{"formula": "BiMgMn2O6", "sg": "R3", "xc": "r2SCAN+U", "net spin moment (with spin-orbit coupling) [μB per formula unit]": 6.99}